DFT results

Calculations on AlInLi₂SSe₃ (Cm) with HSE yield a unit-cell volume of 376.6 Å³, a number of formula units Z of 2 and a volume per atom of 23.54 Å³. Calculations on C₄Cl₃CoO₄Pb (R3) with DFT-LDA yield a unit cell volume (hexagonal axes) of 711.1 Å³ and a number of atoms in the cell of 39. With PET-OMAD-S (machine-learned potential), we obtain for As₃Ga₄In₂N₂Sb (P1) a cell volume of 247.6 Å³ and a number of formula units Z of 1. With r²SCAN, we obtain for CaPt₄Pb₂ intermetallic (I4/mcm) a cell volume of 586.3 Å³ and a number of formula units Z of 4. With GGA-PBE, we obtain for Ge₂PbSi (R3m) a unit cell volume (hexagonal axes) of 330.0 Å³ and a number of atoms in the cell of 12. With HSE, we obtain for Pb4Hg2S3Se3 (C2/m) a unit cell volume (24 atoms) of 625.4 Å³. With DFT-LDA, we obtain for N (P21) (remark: doubtful) a volume of the conventional unit cell of 67.56 Å³ and a number of atoms in the cell of 4. With r²SCAN, we obtain for Zr₃IrPdIn₃ intermetallic (P6̄) a unit cell volume of 163.6 Å³, a number of formula units Z of 1 and a volume per atom of 20.45 Å³. Calculations on LiInRuH₆ (lithium indium ruthenium hydride) (P312) with SevenNet-0+D3(BJ) (machine-learned potential) yield a unit cell volume (Z = 1) of 86.21 Å³ and a volume per atom of 9.579 Å³. With GGA-PBEsol, we obtain for Ta₂Nb₃Au intermetallic (Cmmm) a cell volume (Z = 2) of 208.6 Å³. With MACE-MPA-0 (machine-learned potential), we obtain for MnNiAl2 (P4/mmm) a unit cell volume of 50.59 Å³, a number of atoms in the cell of 4 and a volume per atom of 12.65 Å³. Calculations on SeTe₂Zn₃ (P3m1) with r²SCAN yield a volume of the unit cell of 159.6 Å³ and a number of atoms in the cell of 6. Calculations on BrS₄Sb₂Sc (C2/m) with HSE yield a cell volume V of 403.6 Å³ and a number of atoms in the cell of 16. With r2SCAN+rVV10, we obtain for GdBi3 (P63/mmc) a conventional cell volume of 238.3 Å³ and a number of formula units Z of 2. With DFT-LDA, we obtain for ordered Hf₀.₅Zr₀.₅O₂ (P2₁/m) a volume of the unit cell of 128.1 Å³ and a number of atoms in the cell of 12. With r2SCAN+rVV10, we obtain for TeO3 (Im-3) a conventional cell volume of 381.4 Å³ and a number of formula units Z of 8. With r2SCANh, we obtain for Pb₁₆ZrTi₇O₃₂ (lead zirconium titanium oxide) (Cm) a unit cell volume of 2013 Å³ and a number of formula units Z of 2. Calculations on SnPtS4 (Imma) with PET-OMat-S (machine-learned potential) yield a unit cell volume of 551.1 Å³ and a number of atoms in the cell of 24. Calculations on KMgBi (P4/nmm) with HSE yield a unit cell volume of 202.6 Å³ and a number of formula units Z of 2. With r²SCAN, we obtain for Ag₃SSe₃Ta (R3m) a unit cell volume (hexagonal axes) of 710.8 Å³ and a number of formula units Z of 3. Calculations on CdHgZn2Te4 (Amm2) with Stillinger-Weber (force field) yield a unit-cell volume of 495.8 Å³ and a number of atoms in the cell of 16. With MACE-MPA-0 (machine-learned potential), we obtain for ordered Sn₀.₅Si₂.₅C (Cm) a conventional cell volume (16 atoms) of 250.7 Å³. With r²SCAN, we obtain for HfGaAl (Imma) a volume of the conventional unit cell (Z = 4) of 200.8 Å³. With r2SCAN+rVV10, we obtain for potassium tin tribromide (Cmcm) a unit cell volume (20 atoms) of 658.2 Å³.